Calculated properties

Crystal & Symmetry & Case & Method & Electron work function [eV] & measured \\
\hline
MgNi$_{6}$Si$_{4}$ & #166 & (01-12)-oriented surface, spin-unpolarized & r²SCAN & 4.37 & - \\
fcc germanium & - & (111)-oriented surface & r²SCAN & 4.10 & Ge (Fd-3m): work function = 4.8 eV (single crystal, (111) face, 300 K, cleaved surface, photoelectric) \\
Mo$_{3}$N$_{2}$ & #167 & (10-11)-oriented surface, thickness t = 4.2 Å & r²SCAN & 3.76 & - \\
Fe6Co2N & - & (101) film, about 8 Å thick (on the ordered crystal's own axes), with Mn for the outermost Co & r²SCAN & 4.27 & - \\
Y$_{3}$IrGa$_{3}$ & #12 & (001)-oriented surface, terminated by Ga over Ir & r²SCAN & 4.05 & - \\
BaNiRuGe$_{2}$ & #119 & (100)-oriented surface, thickness t = 8.1 Å & r²SCAN+rVV10 & 3.52 & - \\
Pb$_{4}$CdTe$_{5}$ & #12 & (100)-oriented surface, thickness t = 3.9 Å & GGA-PBEsol & 4.47 & - \\
Zr3PdPt2In2Ga & Amm2 & (010) surface, ending in ZrPdGa over In & r²SCAN & 4.10 & - \\
HfZr$_{2}$IrAu$_{2}$Al$_{3}$ & #38 & (100)-oriented surface, terminated by Au$_{2}$Al$_{3}$ over HfZr$_{2}$Ir & r²SCAN & 4.72 & - \\
Co2TbB2 & I4/mmm & (001)-oriented surface, outermost layer a half-occupied layer of Tb, subsurface B & r²SCAN & 1.99 & - \\
MnFe2Ge2 & Pmma & (001) surface, ending in Ge over 2 Fe & r²SCAN & 4.50 & - \\
L12 Pd$_{3}$Sn & - & (110)-oriented surface & r²SCAN & 4.60 & - \\
TaMoS$_{4}$ & #51 & nanosheet, 1L nanosheet & r²SCAN & 6.11 & - \\
hexagonal dichromium nitride & - & (10-10)-oriented surface, thickness t = 12.3 Å & GGA-PBEsol & 4.42 & Cr2N (P-31m): work function = 3.45 eV (film, ion-plasma coating, glow-discharge cleaned, contact potential difference) \\
Pd$_{5}$S$_{2}$ & #15 & (20-1)-oriented surface, terminated by S over Pd & r²SCAN & 5.15 & - \\
YAu$_{2}$In & #194 & (10-10)-oriented surface, thickness t = 12.2 Å & GGA-PBEsol & 3.74 & - \\